Mo2 Pd1 Pt7 W2 (Pmm2), -1.5% biaxial strain parallel to (001)
functional: DFT (PBEsol)
electronic DOS in a window of about ±0.4 eV centered on the Fermi energy: 0.538 states/eV per atom
strain energy: 13.59 meV atom⁻¹
average in-plane normal stress (+ tensile, − compressive): -9.908 GPa

A15 Mo₃Si, Cu-on-Si substitution, 1 in every 8 substituted
functional: hybrid DFT (HSE06)
electronic DOS in a window of about ±0.4 eV centered on the Fermi energy: 0.375 states/eV per atom

Bi1 O6 Sr2 Zr1 (P2₁/c), under uniaxial strain of +1.5% in the [010] direction
functional: optPBE-vdW
electronic DOS in a window of about ±0.4 eV centered on the Fermi energy: 0.211 states/eV per atom

TiNb2Mo5 (I4/mmm), Cr substituting for Mo (next to 2 Mo, 4 Nb and 2 Ti), 20% Cr
functional: DFT (r2SCAN)
electronic DOS in a window of about ±0.4 eV centered on the Fermi energy: 0.888 states/eV per atom